Calculated properties

compound  symmetry  theory  result
Sr7GdMn8Se8O48  #1  r2SCAN+U  cell volume 905.0 Å³; number of atoms in the cell 72
RbMgBi  #129  DFT-r2SCAN  cell volume (6 atoms) 215.5 Å³
Pt2GaGeSe8  #12  r2SCAN+D4  cell volume (Z = 2) 513.1 Å³; volume per atom 21.38 Å³
FeNi9Pt2  #123  DFT-r2SCAN  cell volume (Z = 1) 138.5 Å³